crystal & space group & theory & result \\
\hline
orthorhombic Mn$_8$Ge & Fmmm, orthorhombic & DFT-r2SCAN & largest atomic moment 3.81 μB; magnetisation 0.00 T; size of the spin polarisation at Fermi level 0.00 % \\
cubic LiCa$_3$O & Pm$\bar{3}$m, cubic & DFT-r2SCAN & largest atomic moment 0.15 μB; magnetisation 0.00 T; size of the spin polarisation at Fermi level 0.00 %; lead of parallel spins over the best other order -4 meV per magnetic atom \\
monoclinic MnPtO$_4$ & P2$_1$/c, monoclinic & r2SCAN+U & largest atomic moment 2.63 μB; magnetisation 0.00 T; lead of parallel spins over the best other order -12 meV per magnetic atom \\
tetragonal Bi$_2$Ni$_2$O$_5$ & I4/mmm, tetragonal & r2SCAN+U+rVV10 & largest atomic moment 1.64 μB; magnetisation 0.00 T; size of the spin polarisation at Fermi level 0.00 %; lead of parallel spins over the best other order -43 meV per magnetic atom \\